Ga5As4Sb (Imm2)
functional: PET-OMAD-S (machine-learned potential)
volume of the unit cell: 475.7 Å³
number of atoms in the cell: 20

TaWMo3S10 (Cm)
functional: rVV10
volume of the unit cell (30 atoms): 560.2 Å³